{"formula": "F-43m GaP(100) on Fm-3m SrO(100)", "xc": "r2SCAN+rVV10", "work of separation (WoS) [J m-2]": 0.942, "minimum distance across the interface d_min [Å]": 1.88, "interface dipole (ID) [eV]": 2.59}
{"formula": "monoclinic Ga2O3 (100) with a PbBrF (001) overlayer", "xc": "r2SCAN+rVV10", "work of separation (WoS) [J m-2]": 0.316, "minimum distance across the interface d_min [Å]": 2.97, "interface dipole (ID) [eV]": -0.212}
{"formula": "SrSi6N8 (010) with a monoclinic HfZrO4 (001) [ferroelectric hafnia (100)] overlayer", "xc": "r2SCAN+rVV10", "work of separation (WoS) [J m-2]": 2.84, "minimum distance across the interface d_min [Å]": 1.65, "interface dipole (ID) [eV]": -0.0973}
{"formula": "Zn3Mo2O9 (001) with a RbTmS2 (0001) overlayer", "xc": "r2SCAN+rVV10", "work of separation (WoS) [J m-2]": 0.302, "minimum distance across the interface d_min [Å]": 3.00, "interface dipole (ID) [eV]": -3.24}
{"formula": "Ti2AlC (0001) with a TaN (10-11) [P-62m] overlayer", "xc": "r2SCAN+rVV10", "work of separation (WoS) [J m-2]": 4.18, "minimum distance across the interface d_min [Å]": 1.91, "ΔΦ (TaN relative to Ti2AlC) [eV]": -0.83}
{"formula": "Fd-3m Mg2GeO4(110) on Amm2 BaTiO3(010)", "xc": "r2SCAN+rVV10", "work of separation (WoS) [J m-2]": 3.15, "minimum distance across the interface d_min [Å]": 1.77, "interface dipole (ID) [eV]": 1.29}
{"formula": "Im-3m Ta(100) on I41/a BaAu2O4(100), fit 2", "xc": "r2SCAN+rVV10", "remark": "this method failed a lab check: work of separation", "work of separation (WoS) [J m-2]": 6.35}
{"formula": "CaZn2As2 (0001) with a GaS (0001) overlayer", "xc": "r2SCAN+rVV10", "work of separation (WoS) [J m-2]": 0.28, "minimum distance across the interface d_min [Å]": 2.96, "interface dipole (ID) [eV]": -0.35}
{"formula": "Cu (110) with a NdCd (110) overlayer, fit 4", "xc": "r2SCAN+rVV10", "work of separation (WoS) [J m-2]": 2.59, "minimum distance across the interface d_min [Å]": 2.57, "ΔΦ (NdCd relative to Cu) [eV]": -0.935}
{"formula": "RbGeI3 (110) with a Na2S5 (110) overlayer", "xc": "r2SCAN+rVV10", "work of separation (WoS) [J m-2]": 0.28, "minimum distance across the interface d_min [Å]": 3.12, "interface dipole (ID) [eV]": -0.14}
{"formula": "I4/mmm Pt2Si(101) on Fm-3m Au(100)", "xc": "r2SCAN+rVV10", "work of separation (WoS) [J m-2]": 2.25, "minimum distance across the interface d_min [Å]": 2.57, "ΔΦ (Pt2Si relative to Au) [eV]": -0.114}
{"formula": "tetragonal GeO2 (101) with an IrO2 (101) overlayer, fit 2", "xc": "r2SCAN+rVV10", "remark": "this method failed a lab check: work of separation", "work of separation (WoS) [J m-2]": 4.29}
{"formula": "P63/mmc BN(0001) on P42/mnm GeO2(110)", "xc": "r2SCAN+rVV10", "work of separation (WoS) [J m-2]": 0.342, "minimum distance across the interface d_min [Å]": 2.63, "interface dipole (ID) [eV]": -0.0549}
{"formula": "PbSe (100) with a MgO (100) overlayer", "xc": "r2SCAN+rVV10", "work of separation (WoS) [J m-2]": 0.486, "minimum distance across the interface d_min [Å]": 3.06, "interface dipole (ID) [eV]": 0.0792}
{"formula": "S-terminated Ti2SC (0001)/Ru (0001) interface", "xc": "r2SCAN+rVV10", "interfacial cleavage energy [J m-2]": 2.65, "work of adhesion W_ad (at most 2γ_metal) [J m-2]": 2.65, "θ_c [degrees]": 101, "interface spacing [Å]": 2.11}
{"formula": "NaScO2 (10-11) with a MgSiAs2 (001) overlayer", "xc": "r2SCAN+rVV10", "work of separation (WoS) [J m-2]": 0.93, "minimum distance across the interface d_min [Å]": 1.98, "interface dipole (ID) [eV]": 2.15}
{"formula": "cubic HfO2 (111) with a HfS2 (0001) overlayer, fit 2", "xc": "r2SCAN+rVV10", "work of separation (WoS) [J m-2]": 0.313, "minimum distance across the interface d_min [Å]": 2.94, "interface dipole (ID) [eV]": -0.0163}
{"formula": "Gd2Ti2O7 (100) with a ZrN (100) overlayer", "xc": "r2SCAN+rVV10", "remark": "this method failed a lab check: work of separation", "work of separation (WoS) [J m-2]": 1.43}
{"formula": "HgCdTe2 (001) [zincblende (100)] with a Xe (100) overlayer", "xc": "r2SCAN+rVV10", "work of separation (WoS) [J m-2]": 0.13, "minimum distance across the interface d_min [Å]": 4.09, "interface dipole (ID) [eV]": -0.10}
{"formula": "Cu2ZnSiTe4 (001) with a Nb (110) overlayer", "xc": "r2SCAN+rVV10", "remark": "this method failed a lab check: work of separation", "work of separation (WoS) [J m-2]": 2.21}
{"formula": "As2Te3 (100) with a CuAl2 (110) overlayer", "xc": "r2SCAN+rVV10", "remark": "this method failed a lab check: work of separation", "work of separation (WoS) [J m-2]": 0.68}
{"formula": "InGaAs2 (112) [zincblende (110)] with a KMgH3 (110) overlayer", "xc": "r2SCAN+rVV10", "work of separation (WoS) [J m-2]": 0.951, "minimum distance across the interface d_min [Å]": 1.67, "interface dipole (ID) [eV]": -1.38}
{"formula": "Ti-terminated Ti5Si3 (10−11)/CuZn (110) interface", "xc": "r2SCAN+rVV10", "interfacial cleavage energy [J m-2]": 3.16, "work of adhesion W_ad (at most 2γ_metal) [J m-2]": 3.16, "θ_c [degrees]": 16, "interface spacing [Å]": 1.25}
{"formula": "YScO3 (100) with a MnGa (001) overlayer", "xc": "r2SCAN+rVV10", "remark": "this method failed a lab check: work of separation", "work of separation (WoS) [J m-2]": 1.76}